First-principles data

At the r2SCAN+rVV10 level, monoclinic Na4CuAuAs2 (C2/m, monoclinic) shows a volumetric mass density of 4.96 g/cc, a ΔE vs. competing phases of -11 meV atom⁻¹ and a cohesive energy of 2.84 eV per atom.

At the r2SCAN+rVV10 level, monoclinic La3Ac3B2N7 (Cm, monoclinic) shows a volumetric mass density of 8.05 g/cc and a ΔE vs. competing phases of 6 meV atom⁻¹.

At the r²SCAN level, orthorhombic Cs2Rb2PtAg2 (I212121, orthorhombic) shows a volumetric mass density of 4.74 g/cc and a cohesive energy of 1.96 eV per atom.

At the r2SCAN+rVV10 level, orthorhombic ZrCl2 (Pnma, orthorhombic) shows a volumetric mass density of 4.00 g/cc, a ΔE vs. competing phases of 47 meV atom⁻¹ and a cohesive energy of 4.86 eV per atom.

According to GGA-PBEsol, hexagonal ScCuSiH (P-6m2, hexagonal) has a volumetric mass density of 4.76 g/cc and a total DOS at the Fermi energy of 0.29 per eV per atom.

According to r2SCAN+rVV10, tetragonal KNaCl2 (I41/amd, tetragonal) has a volumetric mass density of 2.10 g/cc, a ΔE vs. competing phases of 33 meV atom⁻¹ and a cohesive energy of 3.35 eV per atom. As measured, Na0.5K0.5Cl (alloy, Fm-3m) has a density of 2.0538 g/cm³ (X-ray density from lattice constant).

At the r2SCAN+rVV10 level, rhombohedral Ag2IBr (R-3m, rhombohedral) shows a volumetric mass density of 6.81 g/cc, a ΔE vs. competing phases of 13 meV atom⁻¹ and a cohesive energy of 2.66 eV per atom.

According to r2SCAN+U+rVV10, monoclinic Rb5Fe3Cl12 (Cm, monoclinic) has a volumetric mass density of 2.91 g/cc.

At the r²SCAN level, tetragonal MnRhSn4 (I422, tetragonal) shows a volumetric mass density of 8.68 g/cc, a cohesive energy of 3.78 eV per atom and a total DOS at the Fermi energy of 0.329 per eV per atom.

According to r²SCAN, Ru2TiGe (Fm-3m) has a volumetric mass density of 9.73 g/cc, a ΔE vs. competing phases of -208 meV atom⁻¹ and a cohesive energy of 6.05 eV per atom.

At the r2SCAN+U level, rhombohedral AlCr3O6 (R3, rhombohedral) shows a volumetric mass density of 4.92 g/cc and a ΔE vs. competing phases of 10 meV atom⁻¹.

According to r²SCAN, rock-salt AgBr (Fm-3m, cubic) has a volumetric mass density of 6.449 g/cc, a nearest-neighbor distance averaged over all atoms of 2.891 Å, a lattice constant a of 5.783 Å and an average of the 6 shortest interatomic distances from the Br site of 2.891 Å. In experiments on AgBr (Fm-3m), the density is 6.473 g/cm³ (rock-salt) and a = 5.774 Å (fcc).

At the r2SCAN+U level, VSbO4 (I41md) shows a volumetric mass density of 5.94 g/cc and a ΔE vs. competing phases of -31 meV atom⁻¹. Experimentally, VSbO4 (P42/mnm) has a density of 5980 kg/m³, or 5.98 g/cm³.

According to r²SCAN, tetragonal LiV3O4 (I4/mmm, tetragonal) has a volumetric mass density of 5.10 g/cc and a cohesive energy of 5.80 eV per atom.

At the r²SCAN level, rhombohedral SiOS (R-3, rhombohedral) shows a volumetric mass density of 2.18 g/cc, a ΔE vs. competing phases of 66 meV atom⁻¹ and a cohesive energy of 5.31 eV per atom.

At the r²SCAN level, monoclinic BaZrB2O6 (C2, monoclinic) shows a volumetric mass density of 5.19 g/cc, a ΔE vs. competing phases of 81 meV atom⁻¹ and a cohesive energy of 6.81 eV per atom.

At the r²SCAN level, trigonal GaAlN2 (P3m1, trigonal) shows a volumetric mass density of 4.75 g/cc, a ΔE vs. competing phases of 6 meV atom⁻¹ and a cohesive energy of 5.14 eV per atom.

At the GGA-PBEsol level, tetragonal Ta4RuP (P4/mcc, tetragonal) shows a volumetric mass density of 14.70 g/cc and a total DOS at the Fermi energy of 1.10 per eV per atom.

According to r2SCAN+rVV10, hexagonal LiBa6SbN2 (P-6m2, hexagonal) has a volumetric mass density of 4.67 g/cc, a ΔE vs. competing phases of 46 meV atom⁻¹, a cohesive energy of 3.46 eV per atom and a total DOS at the Fermi energy of 0.40 per eV per atom.

According to r2SCAN+rVV10, monoclinic LiInGeS4 (Pc, monoclinic) has a volumetric mass density of 3.31 g/cc, a ΔE vs. competing phases of 8 meV atom⁻¹ and a cohesive energy of 3.75 eV per atom.

According to r2SCAN+rVV10, trigonal CaZnI (P-3m1, trigonal) has a volumetric mass density of 4.19 g/cc, a ΔE vs. competing phases of 118 meV atom⁻¹, a cohesive energy of 2.74 eV per atom and a total DOS at the Fermi energy of 0.41 per eV per atom.

According to r²SCAN, rhombohedral La6Mg2As7 (R-3, rhombohedral) has a volumetric mass density of 5.48 g/cc, a ΔE vs. competing phases of 81 meV atom⁻¹, a cohesive energy of 4.66 eV per atom and a total DOS at the Fermi energy of 0.17 per eV per atom.

According to r²SCAN, hexagonal Ni6InSn (P-6m2, hexagonal) has a volumetric mass density of 9.67 g/cc, a ΔE vs. competing phases of 29 meV atom⁻¹, a cohesive energy of 4.29 eV per atom and a total DOS at the Fermi energy of 0.79 per eV per atom.

According to r²SCAN, triclinic Y5Pd4 (P-1, triclinic) has a volumetric mass density of 6.55 g/cc, a ΔE vs. competing phases of 35 meV atom⁻¹, a cohesive energy of 4.90 eV per atom and a total DOS at the Fermi energy of 0.73 per eV per atom.

At the r²SCAN level, LuPaO4 (Pmmn) shows a volumetric mass density of 10.28 g/cc, a ΔE vs. competing phases of 19 meV atom⁻¹ and a cohesive energy of 7.60 eV per atom.

According to r²SCAN, monoclinic CaHf2S4 (C2/m, monoclinic) has a volumetric mass density of 5.82 g/cc, a cohesive energy of 5.73 eV per atom and a total DOS at the Fermi energy of 0.362 per eV per atom.

According to r2SCAN+rVV10, triclinic Cs3K2ThP3 (P-1, triclinic) has a volumetric mass density of 3.87 g/cc, a ΔE vs. competing phases of -10 meV atom⁻¹ and a cohesive energy of 3.06 eV per atom.

At the r²SCAN level, orthorhombic Ce4Ni2C4N (Pmmm, orthorhombic) shows a volumetric mass density of 7.64 g/cc, a ΔE vs. competing phases of 30 meV atom⁻¹, a cohesive energy of 6.06 eV per atom and a total DOS at the Fermi energy of 1.02 per eV per atom.

According to r²SCAN, monoclinic FePS (P21/c, monoclinic) has a volumetric mass density of 4.98 g/cc, a ΔE vs. competing phases of 94 meV atom⁻¹ and a cohesive energy of 4.07 eV per atom. Experiment gives FePS (P21/c) a density of 4.84 g/cm³ (arsenopyrite type, 298 K, X-ray density).

According to r²SCAN, tetragonal K2Na2OCl2 (I4/mmm, tetragonal) has a volumetric mass density of 2.15 g/cc, a ΔE vs. competing phases of 44 meV atom⁻¹ and a cohesive energy of 3.14 eV per atom.

According to r2SCAN+U, Co3O3(PO4) (R3m) has a volumetric mass density of 4.34 g/cc and a ΔE vs. competing phases of 64 meV atom⁻¹.

According to r2SCAN+rVV10, tetragonal KNaAl2Te4 (P4/mcc, tetragonal) has a volumetric mass density of 4.32 g/cc, a ΔE vs. competing phases of 2 meV atom⁻¹ and a cohesive energy of 3.33 eV per atom.